HfPd5As [P4/mmm] by DFT (r2SCAN) → shear modulus 52.1 GPa, elastic modulus 142 GPa, lateral contraction ratio ν 0.36, mass per unit volume 11.5 g/cc, K 169 GPa, universal anisotropic index 0.53